Computed values

orthorhombic dicobalt phosphide (Co2P) was studied in r2SCAN, harmonic, at constant volume, where its lattice specific heat at 298 K in the harmonic approximation (r2SCAN) equals 64.5 J/(mol K). Experiment gives it a heat capacity of 64.8 J/(mol K) (298 K).